First-principles data

## Ge5Se4Te (Immm)
PBEsol results
cell volume: 447.5 Å³
number of atoms in the cell: 20

## HgMgSnSe2S2 (C2)
PBEsol results
cell volume (Z = 2): 373.3 Å³

## In2Ga4SeS5 (Cm)
rev-vdW-DF2 results
cell volume (Z = 2): 575.8 Å³

## Ba3MnSbF5 (P4/nmm)
PBEsol results
cell volume (Z = 2): 415.2 Å³
volume per atom: 20.76 Å³

## Y2Sc2Te3Se2S2 (P-1)
r²SCAN results
cell volume (11 atoms): 301.7 Å³

## LaMnSi (P4/nmm)
CHGNet 0.3.0 (machine-learned potential) results
cell volume (6 atoms): 123.7 Å³

## C8H10INO (P-1)
r²SCAN+D3(BJ) results
cell volume (Z = 2): 430.2 Å³
volume per atom: 10.24 Å³

## CoFe7 (Fm-3m)
MS1 results
remark: doubtful: the run may have ended in a false, metastable or unconverged electronic or spin state
cell volume (32 atoms): 352.1 Å³

## AlGaMgSe4 (R3m)
LDA results
cell volume (hexagonal axes): 481.5 Å³
number of atoms in the cell: 21
volume per atom: 22.93 Å³

## CaLaSi2 (Amm2)
r²SCAN results
cell volume (8 atoms): 197.7 Å³

## molybdenum mononitride (MoN) (P6_3/mmc)
r²SCAN+SOC results
cell volume: 79.90 Å³
number of atoms in the cell: 8

## SrCa2Zn2 (I4/mmm)
PET-OMAD-S (machine-learned potential) results
cell volume: 303.1 Å³
number of atoms in the cell: 10